First-principles data

CuCrS2 (space group R3m, No. 160); r²SCAN; mass density: 4.57 g/cc; decomposition energy (negative if stable): 10 meV/atom; crystal binding energy relative to isolated atoms: 4.09 eV/atom